Computed values

1. BaNpS<sub>3</sub> in Pnma: r²SCAN+rVV10 valence band effective density of states N<sub>v</sub> at 300 K 7.3e+19 cm⁻³, splitting between the top valence band and the next same-spin band 0.00 eV, separation of the valence-band edges of the two spin channels 0.83 eV